DFT results

crystal & space group & theory & result \\
\hline
MoNbC$_{2}$ & R-3m, #166 & PBE & ρ 8.17 g cm⁻³; decomposition energy (negative if stable) 156 meV per atom; E$_{coh}$ per atom 7.45 eV per atom; DOS at the Fermi level 0.50 per eV per atom \\
Pb2WO5 & C2/c & r2SCAN & DOS effective mass of electrons m$_{de}$ 1.77 m_0; lightest principal electron mass 0.76 m_0; m*$_{e}$ along the heaviest axis 2.21 m_0; energy of the next band above the CBM at the same k-point, relative to the CBM 0.28 eV; hole density-of-states effective mass 2.52 m_0; m$_{h}$* along the lightest direction 1.04 m_0 \\